Computed values

At the MACE-MPA-0 (machine-learned potential) level, CoPtPdMn in Pmmm shows a conventional cell volume of 56.52 Å³ and a number of formula units Z of 1.
At the r²SCAN level, Mg₃HgZn₂S₂Se₄ in P1, no. 1 shows a conventional cell volume (12 atoms) of 291.6 Å³.
According to r²SCAN, Cs₂Ag₂F₁₁ in Cm, no. 8 has a volume of the conventional unit cell of 588.9 Å³ and a number of atoms in the cell of 30.
At the GGA-PBE level, VTi₃Si₂Ge₂ in Pmmm, no. 47 shows a unit cell volume of 120.4 Å³ and a number of formula units Z of 1.
At the GGA-PBE level, HfNbZrTiO8 in I-4 shows a cell volume V (Z = 2) of 266.9 Å³.
According to GGA-PBEsol, CdZn₄Se₄Te in Cm, no. 8 has a volume of the conventional unit cell of 489.8 Å³, a number of atoms in the cell of 20 and a volume per atom of 24.49 Å³.
According to DFT-LDA, Sr2SI2 in P-3m1 has a unit cell volume (Z = 1) of 172.0 Å³.
According to GGA-PBEsol, TiO2 in Pmmn has a cell volume of 69.01 Å³ and a number of atoms in the cell of 6.
At the GGA-PBEsol level, Ti4CN3 in Pm-3m shows a unit-cell volume of 75.41 Å³, a number of formula units Z of 1 and a volume per atom of 9.427 Å³.
At the r²SCAN level, Y4RhNi in C2/c shows a volume of the conventional unit cell (24 atoms) of 598.7 Å³.
According to r²SCAN, Co₂Si₃ in Pcca, no. 54 has a conventional cell volume of 234.2 Å³ and a number of formula units Z of 4.
At the r²SCAN level, InGa₄Al₂P₇ in R3m, no. 160 shows a unit cell volume (hexagonal axes, 42 atoms) of 885.8 Å³ and a volume per atom of 21.09 Å³.
At the GGA-PBEsol level, Ga₂AlP₃ in P6₃mc, no. 186 shows a volume of the unit cell (12 atoms) of 242.8 Å³.
According to rVV10, Hf₃ZrTi₂S₄Se₈ in P1, no. 1 has a unit cell volume of 429.7 Å³, a number of atoms in the cell of 18 and a volume per atom of 23.87 Å³.
According to r²SCAN, Ir₆CdAl₅ in Cmmm, no. 65 has a cell volume (24 atoms) of 335.4 Å³.
According to r2SCAN+rVV10, Ca8O7(O2) in Immm has a volume of the conventional unit cell of 462.7 Å³ and a number of atoms in the cell of 34.
At the r²SCAN level, BaCaHg2As2 in P-3m1 shows a unit cell volume of 163.4 Å³, a number of atoms in the cell of 6 and a volume per atom of 27.23 Å³.
According to DFT-LDA, HfZrSO in P3m1, no. 156 has a cell volume of 56.10 Å³, a number of atoms in the cell of 4 and a volume per atom of 14.02 Å³.
At the DFT-LDA level, rutile magnesium difluoride in P4₂/mnm, no. 136 shows a unit-cell volume (6 atoms) of 64.28 Å³.
At the r2SCAN+rVV10 level, KPb₂PuBr₈ in P2/m, no. 10 shows a volume of the conventional unit cell (Z = 1) of 437.6 Å³.
According to r2SCAN+U, maxwellite-type NaFe(SO₄)F has a unit-cell volume (Z = 4) of 383.0 Å³ and a volume per atom of 11.97 Å³.
According to BEEF-vdW, Sn₄SSe₂Te in P4/mmm, no. 123 has a volume of the unit cell of 235.8 Å³, a number of formula units Z of 1 and a volume per atom of 29.48 Å³.
At the GGA-PBEsol level, Cd₅S₂Se₂Te in Imm2, no. 44 shows a cell volume V of 556.7 Å³, a number of atoms in the cell of 20 and a volume per atom of 27.83 Å³.
At the vdW-DF-cx level, Y₃C in R3̄c, no. 167 shows a unit cell volume (hexagonal axes) of 576.4 Å³ and a number of formula units Z of 6.